DFT results

Within r2SCAN with HSE06 band edges, a H interstitial defect in Na5Nd4Si4O16F [I-4, tetragonal] (at the chemical potential limit most favorable to the defect) is found to have an energy of formation for net charge +1 with the electron chemical potential at the VBM of -1.82 eV, an energy of formation for net charge 0 with the electron chemical potential at the VBM of 3.10 eV and an energy of formation for net charge -1 with the electron chemical potential at the VBM of 6.51 eV.
Within r2SCAN with HSE06 band edges, Mg vacancy in Mg2SiO4 [P-3m1] (site 3f at 0.5 0 0.5, in the growth that favours it most) is found to have an energy of formation for net charge +2 with the electron chemical potential at the VBM of 3.94 eV, an energy of formation for net charge -1 with the electron chemical potential at the VBM of 5.32 eV and an energy of formation for net charge -2 with the electron chemical potential at the VBM of 8.17 eV.
Mg on Sc's site in KScO2 [R-3m] (in the growth that favours it most) was studied in r2SCAN with HSE06 band edges (remark: further charges may be stable), where its energy of formation for net charge +1 with the electron chemical potential at the VBM equals 1.25 eV, its energy of formation for net charge 0 with the electron chemical potential at the VBM equals 1.17 eV and its energy of formation for net charge -1 with the electron chemical potential at the VBM equals 2.22 eV.
Within r2SCAN with HSE06 band edges, a Na interstitial defect in cubic GaAs (at the chemical potential limit most favorable to the defect) is found to have an energy of formation for net charge +1 with the electron chemical potential at the VBM of 0.53 eV and an energy of formation for net charge 0 with the electron chemical potential at the VBM of 1.88 eV.
Within r2SCAN+rVV10 with HSE06 band edges, In-site Mo in zincblende InAs (at the chemical potential limit most favorable to the defect) (remark: further charges may be stable) is found to have an energy of formation for net charge +3 with the electron chemical potential at the VBM of 2.56 eV, an energy of formation for net charge +2 with the electron chemical potential at the VBM of 2.09 eV and an energy of formation for net charge +1 with the electron chemical potential at the VBM of 1.64 eV.
Cd-site In in Na4CdU3N8 [R-3m, rhombohedral] (equilibrated with the crystal's decomposition phases) was studied in r2SCAN with HSE06 band edges (remark: further charges may be stable), where its energy of formation for net charge +1 with the electron chemical potential at the VBM equals -1.47 eV and its energy of formation for net charge 0 with the electron chemical potential at the VBM equals 0.44 eV.
P-site Se in NaP15 [P-1, triclinic] (most favourable growth environment for this defect, position 2i, (x, y, z) = (0.11, 0.91, 0.35)) was studied in r2SCAN+rVV10 with HSE06 band edges, where its energy of formation for net charge +1 with the electron chemical potential at the VBM equals -0.51 eV, its energy of formation for net charge 0 with the electron chemical potential at the VBM equals 0.97 eV and its energy of formation for net charge -1 with the electron chemical potential at the VBM equals 2.76 eV.
Within r2SCAN with HSE06 band edges, Sc-site Cr in Sc4In2O9 [P-3c1, trigonal] (4d position, fractional coordinates 1/3, 2/3, 0.31, growth conditions that best promote this defect) is found to have an energy of formation for net charge +3 with the electron chemical potential at the VBM of -3.98 eV, an energy of formation for net charge +2 with the electron chemical potential at the VBM of -2.94 eV, an energy of formation for net charge +1 with the electron chemical potential at the VBM of -1.62 eV, an energy of formation for net charge 0 with the electron chemical potential at the VBM of 0.23 eV and an energy of formation for net charge -1 with the electron chemical potential at the VBM of 5.16 eV.
Interstitial Te in BaY2Te4 [Pnma] (in the growth that favours it most) was studied in r2SCAN+rVV10 with HSE06 band edges (remark: further charges may be stable), where its energy of formation for net charge 0 with the electron chemical potential at the VBM equals 1.34 eV, its energy of formation for net charge -1 with the electron chemical potential at the VBM equals 2.62 eV and its energy of formation for net charge -2 with the electron chemical potential at the VBM equals 3.87 eV.
Within r2SCAN with HSE06 band edges, Te-site O in RhGeTe [Pbca, orthorhombic] (at the chemical potential limit most favorable to the defect) is found to have an energy of formation for net charge +2 with the electron chemical potential at the VBM of 3.74 eV, an energy of formation for net charge +1 with the electron chemical potential at the VBM of 3.55 eV, an energy of formation for net charge 0 with the electron chemical potential at the VBM of 2.81 eV, an energy of formation for net charge -1 with the electron chemical potential at the VBM of 3.60 eV and an energy of formation for net charge -2 with the electron chemical potential at the VBM of 4.63 eV.
Si-site Al in NaSi [C2/c, monoclinic] (8f site at (0.1, 0.46, 0.86), most favorable growth conditions for the defect) was studied in r2SCAN with HSE06 band edges (remark: further charges may be stable), where its energy of formation for net charge +1 with the electron chemical potential at the VBM equals 1.06 eV, its energy of formation for net charge 0 with the electron chemical potential at the VBM equals 1.13 eV and its energy of formation for net charge -1 with the electron chemical potential at the VBM equals 1.86 eV.
Within r2SCAN+rVV10 with HSE06 band edges, Zn-site Co in ordered Cd0.25Zn0.75Te [P-43m, cubic] (at the chemical potential limit most favorable to the defect) is found to have an energy of formation for net charge +1 with the electron chemical potential at the VBM of 0.95 eV, an energy of formation for net charge 0 with the electron chemical potential at the VBM of 0.43 eV, an energy of formation for net charge -1 with the electron chemical potential at the VBM of 1.80 eV and an energy of formation for net charge -2 with the electron chemical potential at the VBM of 4.79 eV.
Within r2SCAN with HSE06 band edges, O-site C in Li2GeO3 [Cmc21, orthorhombic] (Wyckoff position 4a at (0, 0.37, 0.86), chemical potentials most favourable to the defect) (remark: further charges may be stable) is found to have an energy of formation for net charge 0 with the electron chemical potential at the VBM of 4.58 eV, an energy of formation for net charge -1 with the electron chemical potential at the VBM of 7.60 eV and an energy of formation for net charge -2 with the electron chemical potential at the VBM of 12.57 eV.
An O interstitial in Ca2Ge3O8 [C2/m, monoclinic] (at the chemical potential limit most favorable to the defect) was studied in r2SCAN with HSE06 band edges, where its energy of formation for net charge +2 with the electron chemical potential at the VBM equals 0.54 eV, its energy of formation for net charge +1 with the electron chemical potential at the VBM equals 1.19 eV, its energy of formation for net charge 0 with the electron chemical potential at the VBM equals 2.61 eV, its energy of formation for net charge -1 with the electron chemical potential at the VBM equals 6.42 eV and its energy of formation for net charge -2 with the electron chemical potential at the VBM equals 9.62 eV.
Within r2SCAN+rVV10 with HSE06 band edges, a S-on-Hg antisite defect in HgCd2S3 [Cmc21, orthorhombic] (at the chemical potential limit most favorable to the defect) (remark: further charges may be stable) is found to have an energy of formation for net charge +2 with the electron chemical potential at the VBM of 1.03 eV, an energy of formation for net charge +1 with the electron chemical potential at the VBM of 1.18 eV, an energy of formation for net charge 0 with the electron chemical potential at the VBM of 1.83 eV, an energy of formation for net charge -1 with the electron chemical potential at the VBM of 3.31 eV and an energy of formation for net charge -2 with the electron chemical potential at the VBM of 4.76 eV.
A Ga vacancy in Ba2MgGa2P4 [C2/m, monoclinic] (at the chemical potential limit most favorable to the defect) was studied in r2SCAN with HSE06 band edges (remark: further charges may be stable), where its energy of formation for net charge +1 with the electron chemical potential at the VBM equals 0.80 eV, its energy of formation for net charge -1 with the electron chemical potential at the VBM equals 1.40 eV and its energy of formation for net charge -3 with the electron chemical potential at the VBM equals 3.18 eV.